First-principles data

SevenNet-l3i5 (machine-learned potential) gives tetragonal O3SrTi in No. 140 a volume of the unit cell (Z = 4) of 245.0 Å³.
GAM predicts that PtRu in No. 123 has a volume of the unit cell (Z = 1) of 29.33 Å³.
PBEsol predicts that BaP4Ru4Sr in No. 65 has a volume of the unit cell of 371.8 Å³ and a number of atoms in the cell of 20.
r²SCAN gives Au3Ca2In in No. 44 a volume of the unit cell (12 atoms) of 300.1 Å³.
r²SCAN predicts that Ba5Cu2Sb2Te3 in No. 166 has a volume of the unit cell (hexagonal axes, Z = 3) of 1301 Å³.
CHGNet 0.3.0 (machine-learned potential) predicts that TaNbMo8 in P4/m has a volume of the unit cell of 162.8 Å³, a number of formula units Z of 1 and a volume per atom of 16.28 Å³.
SevenNet-l3i5 (machine-learned potential) gives AsS3SbY4 in No. 187 a volume of the unit cell (9 atoms) of 240.4 Å³ and a volume per atom of 26.72 Å³.
r²SCAN predicts that BC2Sc2 in No. 139 has a volume of the unit cell of 119.1 Å³, a number of formula units Z of 2 and a volume per atom of 11.91 Å³.
PET-OMAD-S+D3(BJ) (machine-learned potential) gives Bi3Sb4ScSe6Te6 in No. 6 a volume of the unit cell (20 atoms) of 551.9 Å³.
PBEsol+D3(BJ) gives CdHg2S3 in Cm a volume of the unit cell (Z = 4) of 581.0 Å³.
r2SCAN+U predicts that β-MgMoO4 in No. 12 has a volume of the unit cell (Z = 8) of 642.2 Å³.
r²SCAN predicts that Al8GeO14 in No. 26 has a volume of the unit cell of 530.4 Å³ and a number of atoms in the cell of 46.
r2SCAN+rVV10 predicts that C40H28MnN2O6 in No. 2 has a volume of the unit cell (Z = 1) of 738.4 Å³.
optB86b-vdW gives Rh4GeTe7 in R3 a volume of the unit cell (hexagonal axes, 36 atoms) of 794.5 Å³ and a volume per atom of 22.07 Å³.
PBEsol predicts that Li2Nb2N3F3 in C2 has a volume of the unit cell of 232.7 Å³ and a number of formula units Z of 2.
MACE-MPA-0 (machine-learned potential) predicts that Cr2O8PbSn in No. 71 has a volume of the unit cell (Z = 2) of 283.4 Å³ and a volume per atom of 11.81 Å³.
HSE06 predicts that MgPb2Sn2Te5 in No. 160 has a volume of the unit cell (hexagonal axes, 30 atoms) of 956.8 Å³ and a volume per atom of 31.89 Å³.
GFN1-xTB (tight binding) gives CGeSi8 in No. 8 a volume of the unit cell of 391.6 Å³ and a number of atoms in the cell of 20.
r²SCAN gives Ag2CuRbSeTe in No. 8 a volume of the unit cell (12 atoms) of 389.1 Å³.
PBEsol predicts that As4Mg4RbSc in No. 10 has a volume of the unit cell (Z = 1) of 233.3 Å³.
r²SCAN gives CdCsLiSe2 in No. 131 a volume of the unit cell of 288.0 Å³ and a number of formula units Z of 2.
HSEsol predicts that BeHg3S4 in No. 215 has a volume of the unit cell (8 atoms) of 174.6 Å³.
PET-OMAD-S (machine-learned potential) gives N5Nb4 in No. 87 a volume of the unit cell of 198.9 Å³ and a number of formula units Z of 2.
r²SCAN gives rock salt CTa a volume of the unit cell of 88.80 Å³ and a number of formula units Z of 4.
MS1 predicts that As2La3P in No. 71 has a volume of the unit cell (12 atoms) of 348.5 Å³ and a volume per atom of 29.04 Å³.
r²SCAN gives N4Ta2TiZr in No. 25 a volume of the unit cell (8 atoms) of 85.89 Å³ and a volume per atom of 10.74 Å³.
r²SCAN gives Ga4Ge2RhSr in No. 123 a volume of the unit cell of 154.6 Å³ and a number of formula units Z of 1.
rVV10 predicts that C12H4I4O2S4 in P-1 has a volume of the unit cell of 434.7 Å³, a number of formula units Z of 1 and a volume per atom of 16.72 Å³.
MACE-MPA-0 (machine-learned potential) gives CaPdP in Pmc21 a volume of the unit cell (12 atoms) of 240.6 Å³ and a volume per atom of 20.05 Å³.
r²SCAN predicts that InO4Re in No. 109 has a volume of the unit cell of 285.8 Å³, a number of atoms in the cell of 24 and a volume per atom of 11.91 Å³.
r²SCAN gives Ba5SSe4 in Immm a volume of the unit cell (20 atoms) of 719.8 Å³.
r²SCAN gives Bi2CCa6 in No. 123 a volume of the unit cell of 259.5 Å³, a number of formula units Z of 1 and a volume per atom of 28.83 Å³.